Calculated properties

crystal	space group	functional	remark	result
CuBe2BS4	Pna21	HSE06 hybrid DFT	-	volume of the conventional unit cell (32 atoms) 458.9 Å³
AgAl2B6	P6/mmm	HSE12s+SOC	-	volume of the conventional unit cell (9 atoms) 82.10 Å³; volume per atom 9.123 Å³
CsRb2TaTe5	P1	r2SCAN+rVV10	-	volume of the conventional unit cell (18 atoms) 675.0 Å³; volume per atom 37.50 Å³
Ag3F8	P-1	HSE06 hybrid DFT	-	volume of the conventional unit cell (11 atoms) 179.9 Å³
Cs3AgSe	Pnma	r2SCAN meta-GGA	-	volume of the conventional unit cell (Z = 4) 1140 Å³; volume per atom 56.98 Å³
Mn2FeGe3	Cmmm	r2SCAN meta-GGA	-	volume of the conventional unit cell 178.5 Å³; number of formula units Z 2
cesium tin fluoride	R3m	HSE06+D3	-	volume of the conventional unit cell (hexagonal axes) 335.4 Å³; number of formula units Z 3
ytterbium monotelluride	Fm-3m	DFT (PBE)	doubtful	volume of the conventional unit cell (Z = 4) 256.0 Å³